DFT results

compound, space group, case, theory, remark, specific surface energy [J/m2]
tetragonal PtSe, P4_2/m, "(110) surface, 11.9 Å film", r²SCAN, -, 1.2
orthorhombic PdZn15Te15, Pmm2, (100) surface, r²SCAN, -, 0.3
monoclinic ordered Cs0.5K0.5InSb4, C2, (001) surface, r²SCAN+rVV10, -, 0.3
tetragonal PdBeSe2, P4_2/mmc, (102) surface, r²SCAN, -, 0.7
monoclinic Cu2PdPt8, C2/m, "(001) surface, 11.8 Å film", r²SCAN, -, 2.0
Cu3GeSe4, I-42m, (101) surface, r²SCAN+rVV10, -, 0.7
tetragonal AgCsO, I4/mmm, "(110) surface, terminated by 2 Cs, with AgO2 beneath", r²SCAN+rVV10, -, 0.3
trigonal Hf6ON2, P-31m, (10-10) surface, r²SCAN+rVV10, -, 2.3
Sc2TeS, P63/mmc, "(11-20) surface, 3.8 Å film", HISS, doubtful: it includes the strain energy of another functional's geometry, 0.6
C49 titanium disilicide, -, (021) surface, r²SCAN, -, 1.6
monoclinic S10As8O12, Cm, (20-1) surface, r²SCAN+rVV10, -, 0.1
orthorhombic Al3Au2AgO6, Cmcm, (010) surface, r²SCAN, -, 1.1
orthorhombic TlAuNa4, Fmmm, "(010) surface, terminated by half a plane of Na2Tl2, with 3 Na beneath", r²SCAN, -, 0.5
orthorhombic strontium tin oxide, Cmcm, "(110) surface, 6.1 Å film", GGA-PBEsol, -, 1.1
ilmenite-type CuVO3, R-3, "(0001) surface, ending in Cu over 3 O", r²SCAN, -, 0.5
monoclinic MnZnAg2O4, P2/m, (010) surface, r²SCAN+U, may be polar, 1.1
monoclinic Ga4Zn9Te11, Pm, (110) surface, r²SCAN, -, 0.3
monoclinic AgPdO2, C2/m, "(100) surface, 5.7 Å film", MS0, doubtful: it includes the strain energy of another functional's geometry, 1.0